Computed values

Calculations on orthorhombic BiMgCdAlTe2 (Imm2, #44) with G0W0 from r²SCAN, with spin-orbit coupling where it matters, averaged at 300 K, over all directions yield an average hole effective mass (G0W0) of 0.52 m_e.

With G0W0 from r²SCAN, with spin-orbit coupling where it matters, averaged at 300 K, over all directions, we obtain for orthorhombic Pb2Al2O5 (Pbcn, #60) (start: r²SCAN, carriers: holes) an average hole effective mass (G0W0) of 3.23 m_e.